First-principles data

trigonal Cs₂MoBr₆ (P-3m1, no. 164) / PET-OMat-S (machine-learned potential) / cell volume per atom: 38 Å3/atom
tetragonal K₂NaNbOF₅ (I4mm, no. 107) / DFT-r2SCAN / Néel point: 0.51 K / mean-field ordering temperature: 1.2 K / paramagnetic Curie temperature θp: -1.2 K / magnon bandwidth W: 0.63 meV / maximum magnon velocity v_max: 0.41 km s⁻¹
anatase titanium dioxide (I4₁/amd, no. 141), pair made of an yttrium atom occupying a titanium lattice site and a niobium atom occupying a titanium lattice site (YTi–NbTi) / DFT-HSE06 (remark: the host may rearrange around Nb_Ti–Y_Ti(+2); the host may rearrange around Y_Ti(+1)) / Eb for Fermi level at the host's own trapped hole's level (positive means attraction): -0.06 eV
rhombohedral Sc₂AlVO₆ (R3, no. 146) / DFT-HSE06 / calculated Eg (direct): 3.13 eV
Rb2PdH4 (I4/mmm), (100) surface, 9.0 Å film / DFT-HSE06 / calculated minimum direct energy gap: 3.819 eV
orthorhombic PbCd₄Te₅ (Imm2, no. 44) / r2SCAN+rVV10 / hull distance: 77 meV atom⁻¹ / E_coh: 2.53 eV atom⁻¹ / density: 5.85 g/cc / SOC-corrected formation energy: -0.413 eV atom⁻¹
hexagonal Mg₅Pd₃Ag (P6₃/mcm, no. 193) / DFT-r2SCAN / reflectivity at 450 nm: 55 % / reflectivity at 550 nm: 74 % / reflectivity at 633 nm: 82 % / reflectivity at 650 nm: 83 %
HfFeRhSn (F-43m) / r2SCAN+SOC / orbital contribution to the Fe magnetic moment with spins oriented along the c axis: 0.048 μ_B / orbital contribution to the Rh magnetic moment with spins oriented along the c axis: 0.021 μ_B
orthorhombic Ca₂Pd₂Au (Immm, no. 71) / DFT-r2SCAN / bulk resistivity times mean free path along the axis where the product is largest: 24.4 ×10⁻¹⁶ Ω m²
orthorhombic Ti₃TaMo₈ (Immm, no. 71), iron atom occupying a molybdenum lattice site (FeMo) (next to 4 Mo, 1 Ta and 3 Ti), substituted fraction x = 1/24 / DFT-r2SCAN / electronic density of states near the Fermi level (within about 0.4 eV): 0.676 states/eV per atom
orthorhombic Ag₈SiTe₆ (Pmn2₁, no. 31) / DFT-HSE06 / calculated Eg (direct): 1.19 eV / calculated SOC-corrected band gap: 1.01 eV / calculated spin-orbit-corrected direct band-gap energy: 1.01 eV
AgCuGa2Se4 (I-4), interstitial Se, in the growth that favours it most / r2SCAN with HSE06 band edges / defect formation energy with EF halfway between the VBM and CBM: 1.79 eV